First-principles data

## Ti3In (space group P4/mmm)
vdW-DF3-opt1 results
unit-cell volume: 70.66 Å³
number of atoms in the cell: 4

## Hf3MoCN3 (space group Pm-3m)
PBEsol results
conventional cell volume (8 atoms): 90.04 Å³

## Eu5BGe3 (space group P63/mcm)
PBE+U results
cell volume V: 507.2 Å³
number of formula units Z: 2
volume per atom: 28.18 Å³

## FeRu2(CO)6Cl6·8H2O (space group P-1)
r²SCAN+U+rVV10 results
conventional cell volume (45 atoms): 566.1 Å³

## Na2TaNbO6 (space group R3)
LDA results
volume of the conventional unit cell (hexagonal axes): 345.3 Å³
number of formula units Z: 3
volume per atom: 11.51 Å³

## MgGa2P4 (space group I-42m)
r²SCAN+rVV10 results
conventional cell volume (Z = 2): 285.9 Å³

## Nb4CuGa (space group I422)
MACE-MPA-0 (machine-learned potential) results
cell volume V (12 atoms): 201.9 Å³
volume per atom: 16.83 Å³

## GdPt3Ge (space group P4mm)
HISS results
volume of the unit cell: 92.80 Å³
number of atoms in the cell: 5

## Ir3Co5 (space group Fmm2)
PBEsol results
unit-cell volume (32 atoms): 382.0 Å³

## LaF3 (space group P63/mmc)
PBEsol results
conventional cell volume (8 atoms): 107.2 Å³
volume per atom: 13.40 Å³

## CeNiBr6 (space group P-31m)
r²SCAN+U+rVV10 results
unit-cell volume (Z = 1): 250.9 Å³

## HfZr2GeO8 (space group Amm2)
r2SCAN results
unit-cell volume (24 atoms): 263.3 Å³

## CuSe (space group P4/nmm)
r2SCAN results
cell volume V (Z = 2): 78.40 Å³

## DyCo2Si2 (space group I4/mmm)
r2SCAN results
unit cell volume: 143.5 Å³
number of formula units Z: 2

## W4S5Se3 (space group Pm)
GFN1-xTB (tight binding) results
cell volume V: 211.8 Å³
number of atoms in the cell: 12

## TaSi3CGe3 (space group Pmm2)
GFN1-xTB (tight binding) results
volume of the conventional unit cell: 154.6 Å³
number of formula units Z: 1